Computed values

Mn2VO5 (space group Pnma) by derived from displacements and Berry phases for the dielectric response (r2SCAN+U) → lowest IR-active phonon frequency 88 cm-1